Q: What does DFT (r2SCAN) give for B2 ScCd (Pm-3m)?
A: The unscreened plasma energy of the conduction electrons is 4.41 eV, the lowest volume plasmon energy Ep is 12.07 eV, the αs (opaque sample) is 49 %, the T_vis of a 10 nm film is 32 % and the average imaginary part of the interband relative permittivity (800–2500 nm) is 12.

Task: estimate the r2SCAN with spin–orbit coupling result for electrons in BiMgO2F (P4mm).
Answer: Seebeck coefficient (1e+18 cm⁻³ doping, 300 K) -413 uV/K, Seebeck coefficient (1e+19 cm⁻³ doping, 300 K) -218 uV/K and Seebeck coefficient (1e+20 cm⁻³ doping, 300 K) -64 uV/K

Task: estimate the BLYP+D3(BJ) result for Si2H2Cl4 (P21/c).
Answer: lowest optical-branch frequency at the BZ center (negative for an imaginary mode) 42.88 cm^-1

Task: estimate the BEEF-vdW, on RPBE's structures result for the (001) surface plane of NbSi2 (C222) (slab: large).
Answer: adsorption energy ΔE_F calculated with the BEEF-vdW functional -1.65 eV

Task: estimate the hybrid DFT (HSE06) result for Al6BAs7 (R3m).
Answer: theoretical bandgap 1.1 eV

Task: estimate the DFT (r2SCAN) result for Nb4N5 (I-4m2).
Answer: shear modulus 199 GPa and elastic modulus 496 GPa

Q: What does r2SCAN with HSE06's shift give for a-As0.18Te0.38Se0.44 (remark: a learned potential made the glass)?
A: The optical constant n at 1550 nm is 3.738.

Task: estimate the DFT (r2SCAN) result for Y2InGe (P21/m).
Answer: plasma frequency ωp 3.23 eV, rms Fermi velocity ⟨v_F²⟩^(1/2) 3.94 ×10⁵ m/s, resistivity–mean free path product (ρλ) 19.7 ×10⁻¹⁶ Ω m², lowest Drude plasma frequency 1.94 eV, ħω_p (max) 4.59 eV and ρ0λ along the best axis 9.95 ×10⁻¹⁶ Ω m²